DFT (r2SCAN) gives samarium scandium ruthenium silicide (SmScRu$_2$Si$_2$) (space group P4/nmm, tetragonal) a formation energy from the elements of -0.85 eV/atom.

DFT (r2SCAN) predicts that intermetallic TaCo (space group R-3m, rhombohedral) has a cell volume per atom of 14.9 Å³ per atom.

r²SCAN shifted to the HSE06 gap gives Ba$_3$LuRuIrO$_9$ (space group P6$_3$mc, hexagonal) a theoretical offset of the absorption onset above the band gap of 0.14 eV, a photon energy at which the direct absorption coefficient reaches 10 μm⁻¹ of 1.56 eV, a direct optical absorption coefficient α at λ = 589 nm of 12 per μm and an ideal PCE at 0.5 μm absorber thickness (direct transitions only) of 29.2 %.

DFT (r2SCAN) predicts that intermetallic Nb$_3$WMo$_2$ (space group Imma, orthorhombic) has an interband contribution to ε$_2$ at 3 eV of 21 and an interband contribution to ε$_2$ at 5 eV of 21.

DFT-PBEsol gives Hf$_2$ZrSiS$_8$ (space group P-42m, tetragonal) a Debye temperature from elastic constants of 292.7 K.

DFT (r2SCAN) gives intermetallic SrPd$_2$Ag$_{10}$ (space group Fmmm, orthorhombic) a reflectance (λ = 450 nm) of 54 %, a reflectance (λ = 550 nm) of 66 %, a reflectance (λ = 633 nm) of 74 % and a reflectance (λ = 650 nm) of 75 %.

DFT (r2SCAN) gives thallium tantalum oxide (Tl$_3$TaO$_4$) (space group P6$_3$, hexagonal) a static ε$_r$ of 8.9.

DFT (r2SCAN) predicts that scandium cobalt boride (ScCoB) (space group Pnma, orthorhombic) has a bare conduction-electron plasma energy E$_p$ of 3.45 eV, a minimum principal-axis bare plasma energy ħω_p,min of 1.15 eV, a lowest plasmon excitation energy of 8.58 eV, a solar energy absorption of an opaque layer of 45 %, a visible light transmittance of a 10 nm film of 24 % and a hyperbolic bandwidth of 0.11 eV.

DFT (r2SCAN) gives intermetallic SrIr$_2$Ga$_3$ (space group Cmcm, orthorhombic) (remark: metallic, and in good metals electrons carry most of the heat) a Pugh's ratio B/G of 2.19, a longitudinal speed of sound of 4.23 km/s, a transverse elastic wave velocity v$_t$ of 2.25 km/s, an average sound speed v$_{avg}$ of 2.52 km/s, a Debye temperature θ$_D$ of 282 K and a minimum phonon thermal conductivity of 0.69 W m⁻¹ K⁻¹.

r²SCAN with HSE06 band edges predicts that the Rh$_2$Si/Si(110) contact, with interfacial H (remark: this method failed its lab check) has a φ$_{Bn}$ of 0.52 eV and a φ$_{Bp}$ of 0.60 eV.

r²SCAN with HSE06 band edges gives VSi2 on Si(001), with segregated In (remark: this method failed its lab check) a φ$_{Bn}$ of 0.65 eV and a φ$_{Bp}$ of 0.47 eV.

r²SCAN+rVV10 gives strontium tin telluride (SrSnTe$_2$) (space group P2$_1$/c, monoclinic) an average atomic basin volume of strontium from Bader analysis of 20.3 Å^3, an average atomic basin volume of tin from Bader analysis of 28.6 Å^3 and an average atomic basin volume of tellurium from Bader analysis of 46.6 Å^3.